Calculated properties

Compound	Space group	Theory	Conventional cell volume (Z = 2) [Å³]	Volume per atom [Å³]
ThSi	P6₃/mmc	GGA-PBEsol	130.2	32.55